Simulation summary

When ordered Mg0.75Hg0.25S (P-43m, #215) (-2.25% uniaxial deformation along [001], cell otherwise fixed) is calculated with DFT (PBEsol), the theoretical minimum direct band gap is 1.916 eV.